Computed values

Q: What does r2SCAN+rVV10 with HSE06 band edges give for Te vacancy in Cu2CdGeTe2Se2 [C2] (in the growth that favours it most) (remark: further charges may be stable)?
A: The formation energy for E$_F$ in the middle of the band gap is 1.74 eV.

Task: estimate the PBEsol+SOC result for a Fe$_\text{Cu}$ center in chalcopyrite AlCuS$_2$ [I$\bar{4}$2d] (substitution level 1/8).
Answer: total spin magnetic moment of the cell 2.999 Bohr magnetons, highest spin moment of any atom 2.570 Bohr magnetons and maximum absolute local orbital moment 0.122 Bohr magnetons

Q: What does DFT (r2SCAN) give for monoclinic Cd$_2$MgSeSTe [Cm] ((001) biaxial strain, ε = +2%)?
A: The softest optical mode frequency at q = 0 (negative if unstable) is 49.47 cm⁻¹.

Task: estimate the DFT (r2SCAN) result for monoclinic ordered CdS$_{0.2}$Te$_{0.8}$ [Cm].
Answer: conduction-band effective mass 0.11 m_0

Q: What does r2SCAN+rVV10 give for orthorhombic ScCuGeTe$_3$ [Cmcm]?
A: The reflectivity (450 nm) is 49 %, the reflectivity (550 nm) is 51 %, the reflectivity (633 nm) is 50 % and the reflectivity (650 nm) is 50 %.

Q: What does r2SCAN+U give for cubic Ti$_4$Cr$_3$SrO$_{12}$ [Im$\bar{3}$]?
A: The calculated smallest direct band-gap energy E$_g$,dir is 0.79 eV.

Task: estimate the DFT (r2SCAN) result for trigonal IrSnCaO$_6$ [P$\bar{3}$1c].
Answer: electron DOS effective mass 3.4 m_0, N$_c$ at 300 K 1.5e+20 cm^-3, ΔE to next CB (same spin) 0.00 eV, effective mass of holes 3.3 m_0, hole DOS effective mass 4.6 m_0 and effective density of states for holes at T = 300 K 2.5e+20 cm^-3

Q: What does DFT (PBEsol) give for IrCuAl2 [Cmme]?
A: The enthalpy of formation is -0.66 eV atom⁻¹.